## Ba3HfO5 (P4/ncc)
r²SCAN+U, at the ground state's structure results
estimated depth of Ce³⁺'s 5d level below the conduction band: 0.29 eV